hexagonal SmH<sub>3</sub> (space group P-3c1) by HSE06 => σ/τ at zero doping and T = 300 K 0.00023 ×10¹⁸ per Ω m s, σ/τ at zero doping and T = 600 K 0.040 ×10¹⁸ per Ω m s, σ/τ at zero doping and T = 900 K 0.28 ×10¹⁸ per Ω m s
Mg2ZnP2 (space group P3m1) by r2SCAN+SOC => σ/τ at zero doping and T = 900 K 0.0029 ×10¹⁸ per Ω m s
barium calcium gallium arsenide Ba<sub>2</sub>CaGa<sub>2</sub>As<sub>4</sub> (space group C2/m) by HSE06+SOC => intrinsic conductivity per unit relaxation time (σ/τ) along the best-conducting principal axis at T = 300 K 0.00028 ×10¹⁸ per Ω m s, intrinsic conductivity per unit relaxation time (σ/τ) along the best-conducting principal axis at T = 600 K 0.14 ×10¹⁸ per Ω m s, intrinsic conductivity per unit relaxation time (σ/τ) along the best-conducting principal axis at T = 900 K 1.4 ×10¹⁸ per Ω m s, electrical conductivity divided by relaxation time (undoped, second-best conducting axis, 300 K) 0.00014 ×10¹⁸ per Ω m s, electrical conductivity divided by relaxation time (undoped, second-best conducting axis, 600 K) 0.057 ×10¹⁸ per Ω m s, electrical conductivity divided by relaxation time (undoped, second-best conducting axis, 900 K) 0.50 ×10¹⁸ per Ω m s
silver copper indium telluride AgCu<sub>3</sub>In<sub>4</sub>Te<sub>8</sub> (space group P1) by HSE06+SOC => σ/τ at zero doping and T = 600 K 0.0019 ×10¹⁸ per Ω m s, σ/τ at zero doping and T = 900 K 0.038 ×10¹⁸ per Ω m s
barium strontium silicide BaSr<sub>3</sub>Si<sub>2</sub> (space group Pmc2<sub>1</sub>) by HSE06+SOC => undoped conductivity σ along lattice vector c divided by scattering time τ at 300 K 1.3e-05 ×10¹⁸ per Ω m s, undoped conductivity σ along lattice vector c divided by scattering time τ at 600 K 0.0089 ×10¹⁸ per Ω m s, undoped conductivity σ along lattice vector c divided by scattering time τ at 900 K 0.11 ×10¹⁸ per Ω m s
lanthanum bismuth sulfide LaBiS<sub>3</sub> (space group P2<sub>1</sub>/m) by r2SCAN+SOC (remark: The undoped crystal's own electrons and holes change the coefficient by 10 μV/K or more up to 10¹⁸ per cm³ at 900 K, and the second set's often at heavier doping and lower temperature too. Those values hang on the gap, and on giving electrons and holes the same relaxation time. r2SCAN usually makes a gap too narrow. HSE06 gives these bands a gap of 1.32 eV) => intrinsic conductivity per unit relaxation time (σ/τ) along the best-conducting principal axis at T = 600 K 0.00075 ×10¹⁸ per Ω m s, intrinsic conductivity per unit relaxation time (σ/τ) along the best-conducting principal axis at T = 900 K 0.032 ×10¹⁸ per Ω m s, electrical conductivity divided by relaxation time (undoped, second-best conducting axis, 600 K) 0.00030 ×10¹⁸ per Ω m s, electrical conductivity divided by relaxation time (undoped, second-best conducting axis, 900 K) 0.013 ×10¹⁸ per Ω m s, lowest principal conductivity over scattering time at 600 K without doping 0.00016 ×10¹⁸ per Ω m s, lowest principal conductivity over scattering time at 900 K without doping 0.0066 ×10¹⁸ per Ω m s
Mg2CoH5 (space group P4/nmm) by HSE06+SOC => σ<sub>a</sub>/τ (undoped, 900 K) 0.0024 ×10¹⁸ per Ω m s, undoped conductivity σ along lattice vector c divided by scattering time τ at 900 K 0.0031 ×10¹⁸ per Ω m s
calcium hafnium zirconium nitride Ca<sub>3</sub>HfZr<sub>2</sub>N<sub>6</sub> (space group C2/m) by r2SCAN+SOC (remark: The undoped crystal's own electrons and holes change the coefficient by 10 μV/K or more up to 10¹⁸ per cm³ at 900 K, and the second set's often at heavier doping and lower temperature too. Those values hang on the gap, and on giving electrons and holes the same relaxation time. r2SCAN usually makes a gap too narrow. HSE06 gives these bands a gap of 1.38 eV) => intrinsic conductivity per unit relaxation time (σ/τ) along the best-conducting principal axis at T = 600 K 0.0028 ×10¹⁸ per Ω m s, intrinsic conductivity per unit relaxation time (σ/τ) along the best-conducting principal axis at T = 900 K 0.073 ×10¹⁸ per Ω m s, electrical conductivity divided by relaxation time (undoped, second-best conducting axis, 600 K) 0.0028 ×10¹⁸ per Ω m s, electrical conductivity divided by relaxation time (undoped, second-best conducting axis, 900 K) 0.073 ×10¹⁸ per Ω m s, lowest principal conductivity over scattering time at 600 K without doping 0.0021 ×10¹⁸ per Ω m s, lowest principal conductivity over scattering time at 900 K without doping 0.058 ×10¹⁸ per Ω m s
CuGa3As2Te2 (space group P-4m2) by r2SCAN+SOC (remark: The undoped crystal's own electrons and holes change the coefficient by 10 μV/K or more up to 10¹⁹ per cm³ at 600 K and up to 10¹⁹ at 900 K, and the second set's often at heavier doping and lower temperature too. Those values, of which some even have their sign reversed, hang on the gap, and on giving electrons and holes the same relaxation time. r2SCAN usually makes a gap too narrow. HSE06 gives these bands a gap of 0.80 eV) => σ/τ at zero doping and T = 300 K 0.0021 ×10¹⁸ per Ω m s, σ/τ at zero doping and T = 600 K 0.15 ×10¹⁸ per Ω m s, σ/τ at zero doping and T = 900 K 0.93 ×10¹⁸ per Ω m s
AgP3S6 (space group P2/c) by r2SCAN+SOC => σ/τ at zero doping and T = 900 K 8.2e-05 ×10¹⁸ per Ω m s
lutetium iridium silicide LuIrSi (space group Pnma) by r2SCAN+SOC (remark: The undoped crystal's own electrons and holes change the coefficient by 10 μV/K or more up to 10²¹ per cm³ at 300 K, up to 10²¹ at 600 K and up to 10²¹ at 900 K, and the second set's often at heavier doping and lower temperature too. Those values, of which some even have their sign reversed, hang on the overlap, and on giving electrons and holes the same relaxation time. HSE06 gives these bands no gap) => σ/τ at zero doping and T = 300 K 110 ×10¹⁸ per Ω m s, σ/τ at zero doping and T = 600 K 110 ×10¹⁸ per Ω m s, σ/τ at zero doping and T = 900 K 110 ×10¹⁸ per Ω m s
Sb<sub>2</sub>SeS<sub>2</sub> (space group Pnma) by r2SCAN+SOC (remark: The undoped crystal's own electrons and holes change the coefficient by 10 μV/K or more up to 10¹⁸ per cm³ at 600 K and up to 10¹⁹ at 900 K, and the second set's often at heavier doping and lower temperature too. Those values, of which some even have their sign reversed, hang on the gap, and on giving electrons and holes the same relaxation time. r2SCAN usually makes a gap too narrow. HSE06 gives these bands a gap of 0.73 eV) => σ<sub>a</sub>/τ (undoped, 300 K) 4.5e-05 ×10¹⁸ per Ω m s, σ<sub>a</sub>/τ (undoped, 600 K) 0.020 ×10¹⁸ per Ω m s, σ<sub>a</sub>/τ (undoped, 900 K) 0.17 ×10¹⁸ per Ω m s, intrinsic σ/τ along b at 300 K 0.00024 ×10¹⁸ per Ω m s, intrinsic σ/τ along b at 600 K 0.14 ×10¹⁸ per Ω m s, intrinsic σ/τ along b at 900 K 1.6 ×10¹⁸ per Ω m s
In<sub>2</sub>Te<sub>2</sub>S (space group I4<sub>1</sub>md) by r2SCAN+SOC => σ<sub>a</sub>/τ (undoped, 900 K) 0.0016 ×10¹⁸ per Ω m s, undoped conductivity σ along lattice vector c divided by scattering time τ at 900 K 0.00046 ×10¹⁸ per Ω m s
magnesium phosphide MgP<sub>2</sub> (space group Cmce) by HSE06+SOC => σ/τ at zero doping and T = 900 K 0.0013 ×10¹⁸ per Ω m s
Sb<sub>2</sub>OTe<sub>2</sub> (space group C2/m) by r2SCAN+SOC (remark: The undoped crystal's own electrons and holes change the coefficient by 10 μV/K or more up to 10¹⁹ per cm³ at 300 K, up to 10²⁰ at 600 K and up to 10²⁰ at 900 K, and the second set's often at heavier doping and lower temperature too. Those values, of which some even have their sign reversed, hang on the gap, and on giving electrons and holes the same relaxation time. r2SCAN usually makes a gap too narrow. HSE06 gives these bands a gap of 0.35 eV) => intrinsic conductivity per unit relaxation time (σ/τ) along the best-conducting principal axis at T = 300 K 0.36 ×10¹⁸ per Ω m s, intrinsic conductivity per unit relaxation time (σ/τ) along the best-conducting principal axis at T = 600 K 5.6 ×10¹⁸ per Ω m s, intrinsic conductivity per unit relaxation time (σ/τ) along the best-conducting principal axis at T = 900 K 16 ×10¹⁸ per Ω m s, electrical conductivity divided by relaxation time (undoped, second-best conducting axis, 300 K) 0.13 ×10¹⁸ per Ω m s, electrical conductivity divided by relaxation time (undoped, second-best conducting axis, 600 K) 1.7 ×10¹⁸ per Ω m s, electrical conductivity divided by relaxation time (undoped, second-best conducting axis, 900 K) 4.0 ×10¹⁸ per Ω m s
silver vanadium sulfide Ag<sub>3</sub>VS<sub>4</sub> (space group Pmn2<sub>1</sub>) by HSE06+SOC => σ/τ at zero doping and T = 900 K 0.0021 ×10¹⁸ per Ω m s